Simulation summary

## Mn2Co4Ga2C(101) surface (space group I4/mmm), 4.2 Å film
PBEsol+SOC results
work function: 4.86 eV

## ScTe(10-10) surface (space group P63/mmc)
r²SCAN results
work function: 3.48 eV

## MgIr4 (space group I4/m), (110) surface, 4.3 Å film
HSE results
work function: 4.79 eV

## TaMoS2Se2 (space group P2/m), sheet, 1 layer
HSEsol results
remark: doubtful
work function: 6.08 eV

## BaAgCuSb2(100) surface (space group P4/nmm), 7.1 Å film
GGA-PBEsol results
work function: 3.97 eV

## PdSbSe (space group P213), (210) surface, ending in 2 Sb over 2 Pd
r²SCAN results
work function: 4.86 eV

## HfZr4Zn5(001) surface (space group P4/mmm), terminated by Zr over Zn, Zr, Zn, Zr, Zn and Hf
r²SCAN results
work function: 4.05 eV

## AgCuNiSn (space group P21/m), (010) surface, 8.6 Å film
HSE results
work function: 4.59 eV

## Sr2Pt2In(110) surface (space group C2/c), terminated by 2 Sr over Pt
r²SCAN results
work function: 2.59 eV

## HfNbPd(100) surface (space group P4/nmm), 5.1 Å film
r²SCAN results
work function: 3.72 eV

## MnFeSi2(102) surface (space group P21)
r²SCAN results
work function: 4.46 eV

## colusite Cu13Ge3MoS16(100) surface, terminated by 2 Cu (out of Cu7Ge) over 8 S
r²SCAN results
work function: 5.95 eV

## NpAsTe(100) surface (space group P4/nmm), 6.1 Å film
GGA-PBEsol results
work function: 4.07 eV

## Mg2Ga (space group P-62c), (0001) surface, ending in half a plane of Ga over Mg3Ga
r²SCAN results
work function: 3.74 eV

## CaNi4P3(101) surface (space group P4/mmm), no spin
r²SCAN results
work function: 2.90 eV

## CuCrSe2(10-11) surface (space group R3m), terminated by Se over Cu
r²SCAN results
work function: 5.10 eV

## MnBe3 (space group P4/mmm), (221) surface
r²SCAN results
work function: 4.54 eV

## Ti3CO (space group C2/c), (33-1) surface
r²SCAN results
work function: 3.28 eV

## Sc4RhPd3(110) surface (space group P4/mmm), 11.3 Å film
r2SCAN+SOC results
work function: 3.73 eV

## ZnVSF5(001) surface (space group P-1), terminated by Zn over 2 F
r²SCAN results
work function: 5.93 eV

## Sc4NiBi2(411) surface (space group I4/mcm), no spin
r²SCAN results
work function: 3.65 eV

## Ti2NbSn(110) surface (space group Cmcm)
r²SCAN results
work function: 4.20 eV

## PtPd5Cu6(010) surface (space group Cmmm), 18.9 Å film
GGA-PBEsol results
work function: 5.19 eV

## Ti4InC2P(11-20) surface (space group P-6m2), 7.8 Å film
TASK results
work function: 3.25 eV